Simulation summary

Task: estimate the r2SCAN+rVV10 result for NaTc₁₂Br₂₅ (#2).
Answer: bulk modulus 15 GPa

Q: What does r2SCAN+rVV10 shifted to the HSE06 gap give for KInO (#12)?
A: The refractive index at 589 nm (nearly perpendicular to the bc plane) is 2.52, the refractive index at 589 nm (at 8° from c) is 2.98 and the refractive index at 589 nm (along b) is 3.40.

Task: estimate the r2SCAN result for β-CsBiS2 (P21/c).
Answer: formation energy -0.89 eV/atom

Q: What does r2SCAN+rVV10 with HSE06 band edges give for a Cu₆Sn₅(100) contact on AlF₃(101̄4) (remark: this method failed a lab check: a barrier's change between two metals on one substrate)?
A: The electron barrier is 2.47 eV and the hole barrier is 8.28 eV.